| Formula | Symmetry | System | Method | Result |
|---|---|---|---|---|
| Ti$_{2}$Co$_{3}$Sn$_{2}$ | R3m | - | r²SCAN+rVV10 | density of states within about 0.4 eV of the Fermi energy 0.409 states/eV per atom; spin polarisation near the Fermi level 54.54 %; largest atomic spin magnetic moment 1.190 μ_B |
| RuWO4 | I41md | - | DFT-PBEsol | density of states within about 0.4 eV of the Fermi energy 0.219 states/eV per atom |
| TaTi$_{3}$Mo$_{2}$Pt$_{2}$ | I4mm | - | DFT-HSE06 | density of states within about 0.4 eV of the Fermi energy 0.453 states/eV per atom; Ti$_{2}$MoPt–Ta$_{2}$MoPt mixing energy (P4/mmm endmembers as reference) -24.78 meV per atom |
| PtNiCu$_{2}$Al$_{6}$ | P3m1 | point defect $\mathrm{v_{Cu}}$[0] (next to 8 Al and 3 Pt), cell size N$_{atoms}$ = 30 | DFT-r2SCAN | density of states within about 0.4 eV of the Fermi energy 0.197 states/eV per atom |